First-principles data

Task: estimate the MACE-MPA-0 (machine-learned potential) result for Ni2CuAl [I4/mmm].
Answer: cell volume 93.43 Å³ and number of atoms in the cell 8

Q: What does r2SCAN meta-GGA give for GeSiO$_{4}$ [P321, No. 150]?
A: The cell volume is 200.5 Å³ and the number of formula units Z is 2.

Q: What does GGA-PBEsol give for GaAlAsP [Pmc21]?
A: The cell volume is 171.9 Å³ and the number of formula units Z is 2.

Q: What does r²SCAN+rVV10 give for NiRhAl2 [P4/mmm]?
A: The cell volume is 49.72 Å³ and the number of formula units Z is 1.

Q: What does GGA-PBEsol give for Ga$_{2}$Al$_{2}$NAs$_{3}$ [P$\bar{4}$m2, No. 115]?
A: The cell volume is 155.7 Å³, the number of atoms in the cell is 8 and the volume per atom is 19.46 Å³.

Task: estimate the HSE06 hybrid DFT result for Ag$_{4}$Cl$_{2}$IBr [C2, No. 5].
Answer: cell volume 488.5 Å³ and number of formula units Z 2

Task: estimate the HSE06 hybrid DFT result for NiTcO3 [R3c].
Answer: cell volume (hexagonal axes, 30 atoms) 310.5 Å³

Task: estimate the GGA-PBEsol result for CaRu4Sn6 [I-42m].
Answer: cell volume 459.3 Å³ and number of atoms in the cell 22

Q: What does GGA-PBE give for CoFe [Pm-3m]?
A: The cell volume is 23.12 Å³ and the number of formula units Z is 1.

Task: estimate the r2SCAN meta-GGA result for Ta$_{2}$MoZn [P4/mmm, No. 123].
Answer: cell volume (4 atoms) 65.24 Å³

Q: What does PET-OMat-S (machine-learned potential) give for Al4CoNi [P2/m]?
A: The cell volume is 78.59 Å³ and the number of atoms in the cell is 6.

Task: estimate the GGA-PBEsol result for Y$_{2}$TiNbSi$_{2}$ [P$\bar{4}$m2, No. 115].
Answer: cell volume (Z = 1) 120.2 Å³ and volume per atom 20.04 Å³

Task: estimate the r2SCAN meta-GGA result for RbNaCu$_{2}$Se$_{4}$ [P4/m, No. 83].
Answer: cell volume (8 atoms) 200.7 Å³ and volume per atom 25.09 Å³

Task: estimate the revTPSS result for PbSb2O6-type calcium metaantimonate [P$\bar{3}$1m, No. 162].
Answer: cell volume (Z = 1) 122.7 Å³

Task: estimate the r2SCAN meta-GGA result for usovite (Ba$_{2}$CaMgAl$_{2}$F$_{14}$).
Answer: cell volume 1028 Å³ and number of formula units Z 4

Task: estimate the vdW-DF-cx result for ScAl$_{4}$N$_{5}$ [I$\bar{4}$m2, No. 119].
Answer: cell volume (20 atoms) 226.5 Å³

Q: What does PET-OMat-S (machine-learned potential) give for Ge$_{5}$STe$_{4}$ [I4/mmm, No. 139]?
A: The cell volume (20 atoms) is 519.3 Å³.

Q: What does r2SCAN meta-GGA give for GdNb$_{2}$Mo$_{2}$H$_{4}$ [I4/mmm, No. 139]?
A: The cell volume (18 atoms) is 213.1 Å³ and the volume per atom is 11.84 Å³.

Q: What does r2SCAN meta-GGA give for Fe$_{2}$Pd [Cmmm, No. 65] (remark: doubtful: it relaxed to a cell whose proportions differ from the given one's by over 8%)?
A: The cell volume is 159.2 Å³, the number of atoms in the cell is 12 and the volume per atom is 13.27 Å³.

Task: estimate the SCAN result for HfAgGa$_{2}$ [P4/mmm, No. 123].
Answer: cell volume (4 atoms) 67.45 Å³

Q: What does r2SCAN meta-GGA give for ScHf$_{2}$Ga$_{9}$ [P4/mmm, No. 123]?
A: The cell volume is 201.4 Å³ and the number of atoms in the cell is 12.

Task: estimate the GGA-PBEsol result for SrWNiAs2 [I-4m2].
Answer: cell volume (Z = 2) 196.0 Å³

Task: estimate the r2SCAN meta-GGA result for Mg$_{5}$Mn$_{2}$Sn$_{2}$Te$_{3}$ [I4/mmm, No. 139].
Answer: cell volume (Z = 2) 569.5 Å³ and volume per atom 23.73 Å³

Task: estimate the r2SCAN meta-GGA result for Sr3(AsO4)2 [R-3m].
Answer: cell volume (hexagonal axes, 39 atoms) 542.5 Å³